First-principles data

Compound	Symmetry	Case	Functional	Remark	Result
AgAu<sub>7</sub>Ga<sub>2</sub>	No. 139	-	r2SCAN	-	C<sub>11</sub> 137 GPa; C<sub>12</sub> 114 GPa; C<sub>13</sub> 120 GPa; C<sub>33</sub> 120 GPa; C<sub>44</sub> 33.2 GPa; C<sub>66</sub> 10.7 GPa
a-Si<sub>0.6</sub>K<sub>0.21</sub>Ca<sub>0.19</sub>O<sub>x</sub>	-	-	r2SCAN+rVV10	a learned potential made the glass; the cells have voids	specific mass 2.44 g cm⁻³
Yb<sub>2</sub>Co(SO<sub>4</sub>)<sub>2</sub>(TeO<sub>3</sub>)<sub>2</sub>	No. 2	-	r2SCAN+U	-	⟨q<sub>Bader</sub>⟩(Yb) 2.27 e; ⟨q<sub>Bader</sub>⟩(Co) 1.45 e; ⟨q<sub>Bader</sub>⟩(Te) 2.41 e; ⟨q<sub>Bader</sub>⟩(S) 4.11 e; ⟨q<sub>Bader</sub>⟩(O) -1.36 e
VFe<sub>4</sub>Pd<sub>15</sub>	No. 123	-	r2SCAN	-	ΔE<sub>f</sub> -0.18 eV atom⁻¹
H<sub>2</sub>Zn<sub>2</sub>O<sub>3</sub>	No. 164	-	DSH	-	theoretical band gap 4.60 eV
carbon (C)	No. 227	C<sub>i</sub>-Sn<sub>C</sub> pair	r2SCAN	Sn_C–C_i(+2) may not be converged; Sn_C–C_i(+1) may not be converged; at or just beyond a band edge in HSE06	(2+/1+) defect level above the top of the valence band -0.44 eV
Sc<sub>2</sub>NiInO<sub>6</sub>	No. 146	-	v2-sregTM	-	D(E) averaged from about 0.2 eV below to about 0.2 eV above E<sub>F</sub> 0.344 states/eV per atom; spin polarisation in the vicinity of the Fermi level 100 %; maximum local spin moment 0.907 μ_B
CdSnAsP	No. 24	Ni<sub>Sn</sub>	r2SCAN+rVV10 with HSE06 band edges	-	unpaired electron count at charge 0 2; unpaired electron count at charge -1 3
weberite-type Na<sub>2</sub>NiCrF<sub>7</sub>(011) slab	-	top layer F (out of 3 F), then F, from the bulk band edges	HSE06	-	surface ionization potential 8.87 eV
FeCrF<sub>6</sub>	No. 149	-	r2SCAN+U	-	magnetization M 0.25 μB/atom
YGaNpO<sub>6</sub>	No. 163	-	r2SCAN	-	modulus of the Np atomic spin moment with SO coupling 0.95 μ_B; spin contribution to the total magnetic moment with SOC 0.95 μB per formula unit
lisiguangite (BiCuPtS<sub>3</sub>)	-	Vac<sub>Cu</sub>	HSE06	-	(0/1−) defect level above the top of the valence band 0.01 eV; (0/1−) defect level below the bottom of the conduction band 1.26 eV